Computed values

Y3FeAl3Si2 (P-62m) by PBEsol+DMFT at 600 K with a fixed double counting -> magnetic ions' share of the states at the poorer edge of the gap by DMFT, taken as 0 if there is no gap or a wide band sets it 0.00 %, electronic heat capacity coefficient by DMFT 14.4 mJ/(mol K²)